{"compound": "Ge-IV", "method": "r²SCAN", "bulk modulus K [GPa]": 67, "expt.": "Ge (diamond, Fd-3m): bulk modulus 77.2 GPa (298 K)"}
{"compound": "Ca5SbP2", "space_group": "I4/mcm, No. 140", "method": "r²SCAN+rVV10", "number of interstitial electrons per formula unit": 0.42}